According to r2SCAN+rVV10, BaMgTe2O7 [Ama2, no. 40] has a modulus of elasticity in shear of 50 GPa and a Young's modulus E of 126 GPa.

At the DFT (r2SCAN) level, BeSO4 [I-4, no. 82] shows a modulus of elasticity in shear of 37 GPa and a Young's modulus E of 83 GPa.

At the DFT (r2SCAN) level, LiCaSn [P-6m2, no. 187] shows a modulus of elasticity in shear of 28.7 GPa, a Young's modulus E of 67.7 GPa, a Poisson's ratio of 0.18, a density ρ of 3.67 g/cc, an inverse volume compressibility of 34.8 GPa and a universal anisotropy of 0.06.

According to DFT (r2SCAN), ZnC4O4·2H2O [C2/c, no. 15] has a modulus of elasticity in shear of 13.5 GPa, a Young's modulus E of 36.1 GPa, a Poisson's ratio of 0.34, a density ρ of 2.33 g/cc, an inverse volume compressibility of 24.1 GPa and a universal anisotropy of 6.0.

According to DFT-PBEsol, La3Mg7Ir4 [C2/m, no. 12] has a modulus of elasticity in shear of 30 GPa and a Young's modulus E of 80 GPa.

According to DFT (r2SCAN), Ti2TaRu5B2 [P4/mbm, no. 127] has a modulus of elasticity in shear of 142 GPa, a Young's modulus E of 363 GPa, a Poisson's ratio of 0.28, a density ρ of 10.3 g/cc, an inverse volume compressibility of 273 GPa and a universal anisotropy of 0.07.

According to DFT (r2SCAN), PbMn7O12 [Im-3, no. 204] has a modulus of elasticity in shear of 82 GPa and a Young's modulus E of 218 GPa.

At the r2SCAN+rVV10 level, C15H14BrNO4 [P1, no. 1] shows a modulus of elasticity in shear of 6.7 GPa, a Young's modulus E of 17.1 GPa, a Poisson's ratio of 0.28, a density ρ of 1.78 g/cc, an inverse volume compressibility of 12.5 GPa and a universal anisotropy of 1.9.

At the DFT (r2SCAN) level, CaLaZn10 [P6/mmm, no. 191] shows a modulus of elasticity in shear of 44 GPa and a Young's modulus E of 112 GPa.

At the DFT (r2SCAN) level, Y2RhIrW2O12 [Pc, no. 7] shows a modulus of elasticity in shear of 83 GPa and a Young's modulus E of 216 GPa.

According to DFT (r2SCAN), BCN [P2/m, no. 10] has a modulus of elasticity in shear of 439 GPa and a Young's modulus E of 965 GPa.

According to DFT (r2SCAN), Tb3FeB7 [Cmcm] has a modulus of elasticity in shear of 144 GPa, a Young's modulus E of 336 GPa, a Poisson's ratio of 0.17, a density ρ of 8.02 g/cc, an inverse volume compressibility of 169 GPa and a universal anisotropy of 0.05.

According to DFT (r2SCAN), Mg2HfFeRh4 [P4/mmm, no. 123] has a modulus of elasticity in shear of 87.0 GPa, a Young's modulus E of 223 GPa, a Poisson's ratio of 0.28, a density ρ of 9.71 g/cc, an inverse volume compressibility of 171 GPa and a universal anisotropy of 0.02.

At the DFT (r2SCAN) level, Heusler ErCu2In shows a modulus of elasticity in shear of 46.5 GPa, a Young's modulus E of 121 GPa, a Poisson's ratio of 0.30, a density ρ of 9.75 g/cc, an inverse volume compressibility of 99.2 GPa and a universal anisotropy of 0.34.

At the DFT (r2SCAN) level, ordered Ba0.25Sr0.75MnO3 [R-3m, no. 166] shows a modulus of elasticity in shear of 125 GPa and a Young's modulus E of 306 GPa.

According to DFT (r2SCAN), ScHfN2 [P4/mmm, no. 123] has a modulus of elasticity in shear of 191 GPa and a Young's modulus E of 457 GPa.

At the DFT (r2SCAN) level, LiGa4GeO8 [F-43m] shows a modulus of elasticity in shear of 55 GPa and a Young's modulus E of 148 GPa.

At the r2SCAN+U level, BaVO3 [C222_1, no. 20] shows a modulus of elasticity in shear of 80.6 GPa, a Young's modulus E of 198 GPa, a Poisson's ratio of 0.23, a density ρ of 6.08 g/cc, an inverse volume compressibility of 122 GPa and a universal anisotropy of 0.13.

At the DFT (r2SCAN) level, Dy2W3O12 [C2/c, no. 15] shows a modulus of elasticity in shear of 40.4 GPa, a Young's modulus E of 104 GPa, a Poisson's ratio of 0.29, a density ρ of 7.78 g/cc, an inverse volume compressibility of 81.6 GPa and a universal anisotropy of 0.52. In the lab, Dy2W3O12 (C2/c) shows a density of 7690 kg/m³.

At the DFT (r2SCAN) level, Ti3CrC4 [I4/mmm, no. 139] shows a modulus of elasticity in shear of 170 GPa and a Young's modulus E of 416 GPa.

At the DFT (r2SCAN) level, TiNiPdAl [F-43m, no. 216] shows a modulus of elasticity in shear of 44.5 GPa, a Young's modulus E of 123 GPa, a Poisson's ratio of 0.38, a density ρ of 7.21 g/cc, an inverse volume compressibility of 174 GPa and a universal anisotropy of 1.8.

At the r2SCAN+rVV10 level, Rb2Cu2SeS [P-6m2] shows a modulus of elasticity in shear of 27 GPa and a Young's modulus E of 67 GPa.

At the DFT (r2SCAN) level, LaCu4Si3 [P4/mmm, no. 123] shows a modulus of elasticity in shear of 59.2 GPa, a Young's modulus E of 152 GPa, a Poisson's ratio of 0.28, a density ρ of 6.28 g/cc, an inverse volume compressibility of 117 GPa and a universal anisotropy of 0.10.

At the DFT (r2SCAN) level, Y6AgGa2 [Immm, no. 71] shows a modulus of elasticity in shear of 36.0 GPa, a Young's modulus E of 89.0 GPa, a Poisson's ratio of 0.23, a density ρ of 5.31 g/cc, an inverse volume compressibility of 55.8 GPa and a universal anisotropy of 0.17.